DFT results

| crystal | symmetry | case | method | remark | result |
|---|---|---|---|---|---|
| amorphous ZrO2 | - | substitutional copper impurity at the zirconium site, mean over sites | HSE | this method failed its lab check; a learned potential made the glass | charge-state transition level (−1/−2) referenced to the VBM 1.41 eV; charge-state transition level (−1/−2) under the CBM 3.80 eV; charge-state transition level (−2/−3) referenced to the VBM 3.57 eV; charge-state transition level (−2/−3) under the CBM 1.64 eV |
| BrCClTb2 | P3m1 | - | r2SCAN+rVV10 | - | in-plane electron effective mass m*_ab 0.34 m0; electron effective mass along [001] 2.1 m0 |
| Cd3SeTe5Zn3 | P2/m | at 1.5 GPa | r²SCAN | - | near-Fermi-level density of states (DOS, window half-width ≈ 0.4 eV) 0.312 states/eV per atom |
| B | Pnnm | at 300 K | r²SCAN | - | frequency at 50% cumulative lattice thermal conductivity 146 cm⁻¹; frequency at 90% cumulative lattice thermal conductivity 341 cm⁻¹ |
| Dy3NSe3 | Pnma | - | r2SCAN shifted to the HSE06 gap | - | refractive index n_a at 589 nm 2.90; refractive index n_b at 589 nm 2.91; refractive index for 589 nm light polarised parallel to the c-axis 2.86 |
| AuS3SnY | Cmcm | - | r²SCAN | - | ΔE_hull 46 meV/atom; energy of cohesion 4.44 eV/atom; crystal density 5.69 g/cm³; formation energy with SOC -1.155 eV/atom |
| Sr2CaPbBr8 | P2/m | - | r2SCAN+rVV10 | - | ΔE_hull 42 meV/atom; energy of cohesion 3.76 eV/atom; crystal density 4.13 g/cm³; formation energy with SOC -1.981 eV/atom |
| Cu6Ga | R-3m | on the lattice of Cu6Pb | HISS+SOC | doubtful: it relaxed to a cell whose proportions differ from the given one's by over 8% | near-Fermi-level density of states (DOS, window half-width ≈ 0.2 eV) 0.258 states/eV per atom |
| SrSnO3 | C2221 | - | r2SCAN shifted to the HSE06 gap | - | direct absorption onset at α = 1 μm⁻¹ 4.10 eV; computed E_onset − E_g 0.38 eV; direct absorption onset at α = 10 μm⁻¹ 5.22 eV; α at 589 nm (direct transitions only) 0.00 per μm; limiting efficiency of a 0.5-micrometre-thick solar cell based on the direct absorption spectrum 0.1 % |
| HfMnTi4 | C2/m | -3.6% biaxial strain in the (001) plane | N12 | - | computed energy gap 0.00 eV |
| AgGe2Se2Te | Cmc21 | - | r2SCAN+rVV10 | - | mean atomic volume 26.3 Å3/atom |
| AlCuGeSe4 | I-4 | n-type carriers | r2SCAN+SOC | - | maximum PF/τ at 300 K 9.6 ×10¹⁰ W/(m K² s); maximum PF/τ at 600 K 26 ×10¹⁰ W/(m K² s); maximum PF/τ at 900 K 40 ×10¹⁰ W/(m K² s) |
| AuCa2Cu9 | Immm | - | r²SCAN | - | crystal density 7.70 g/cm³; formation energy ΔE_cp relative to the most competing phases 25 meV/atom; energy of cohesion 3.72 eV/atom; DOS at the Fermi level 0.35 per eV per atom |
| O8Rh3Sr2 | C2/m | - | r²SCAN | - | ΔE_hull 0.0 meV/atom; energy of cohesion 4.93 eV/atom; crystal density 5.72 g/cm³ |
| K2O3Pd | C2/m | - | BLYP | doubtful: it includes the strain energy of another functional's geometry | heat of formation -1.03 eV/atom |
| Mn2Rh3Sb | P-3m1 | - | GGA-PBEsol | - | bulk modulus 196 GPa |